BaSrSi (Pnma); DD-RSH-CAM with spin-orbit coupling; computed difference between the lowest direct and fundamental band gaps (E_dir − Eg) in DD-RSH-CAM 0.00 eV
Br8K6Mg (Fm-3m); DD-RSH-CAM with spin-orbit coupling; computed difference between the lowest direct and fundamental band gaps (E_dir − Eg) in DD-RSH-CAM 0.00 eV